Crystal & Symmetry & Functional & Conventional cell volume (Z = 1) [Å³] \\
\hline
CsFe(SO4)2 & No. 147 & r2SCAN meta-GGA & 184.4 \\